Zr2Pt2InSb [I-42d] was studied in r2SCAN meta-GGA, where its maximum phonon wavenumber equals 223 cm⁻¹, its mean vibrational frequency equals 147 cm⁻¹, its Debye temperature from the first moment of the phonon density of states equals 282 K, its maximum phonon gap width Δω_max equals 13 cm⁻¹, its zero-point vibrational energy equals 27.4 meV/atom and its c_v at 298 K equals 0.177 J g⁻¹ K⁻¹.